formula, symmetry, case, experiment, functional, remark, result
CaPtCd, Pnma, -, -, r2SCAN, -, Fermi-level density of states g(EF) in the presence of SOC 0.35 per eV per atom
Na3ErV2O8, P21/c, -, -, r2SCAN, -, per-atom electron population of the occupied Er(5d) states 1.2; DOS-weighted average of E − E_VBM over occupied Er 5d states -2.48 eV; per-atom electron population of the occupied V(3d) states 3.0; DOS-weighted average of E − E_VBM over occupied V 3d states -2.78 eV; per-atom electron population of the occupied O(2p) states 4.9; DOS-weighted average of E − E_VBM over occupied O 2p states -1.67 eV
InAlAsBi, P-4m2, -, -, PET-MAD-S 1.6 (machine-learned potential), -, c44 33.49 GPa; ν_VRH 0.287; isotropic aggregate VP 3.736 km/s; polycrystalline transverse sound velocity 2.043 km/s; θD from elastic constants 218.1 K
CaAu4Zn9, I4/mcm, -, -, r2SCAN, -, Fermi-level density of states g(EF) in the presence of SOC 0.32 per eV per atom
AgTe2O6, P-31m, -, -, r2SCAN, -, DOS at EF 0.16 per eV per atom
Mn4SiO4(TeO3)Cl2, P2_1/m, -, -, r²SCAN+U+rVV10, -, monolayer EA 3.97 eV; monolayer thickness between outermost atomic centers 12.80 angstrom; d_interlayer (bulk) 12.53 angstrom; closest atomic contact between neighboring layers 2.99 angstrom
CrAmOS2, C2/m, -, -, r2SCAN, -, effective DOS Nv (T = 300 K) 1.5e+20 cm^-3; splitting between the top valence band and the next same-spin band 0.18 eV; energy spacing ΔE between the α- and β-spin valence-band tops 0.31 eV
Ag2Al5, C2/m, -, -, EAM (force field), without LO-TO splitting, highest Γ-point phonon frequency 259 cm^-1
Ag2BeSnSe4, I-42m, at 300 K, -, r²SCAN+rVV10, -, κL along a in a single 100 nm grain 0.89 W m⁻¹ K⁻¹; lattice thermal conductivity along the b axis within a single 100 nm grain 0.89 W m⁻¹ K⁻¹; κL along c in a single 100 nm grain 0.53 W m⁻¹ K⁻¹
HTB-FeF3, Cmcm, -, "FeF3 (R-3c): saturation magnetisation = 0.004 T (300 K, weak net moment of antiferromagnet); FeF3 (pyrochlore, Fd-3m): ordered moment = 3.32 μB (for Fe, neutron diffraction)", r2SCAN, -, largest atom-resolved magnetic moment 4.01 μ_B; μ0M 0.00 T; energy of the lowest non-ferromagnetic order relative to the ferromagnetic state -151 meV per magnetic atom
TiMoSi2C4, P3m1, at 16 GPa, -, PET-OMat-S (machine-learned potential), without LO-TO splitting, highest Γ-point phonon frequency 844 cm^-1
K2InP2S7, C2/m, -, -, r²SCAN+rVV10, -, effective mass of electrons along the crystallographic b axis 0.65 mₑ; conduction-band effective mass at 2° from the c axis 1.1 mₑ; effective electron mass at 2° to the a* axis 16 mₑ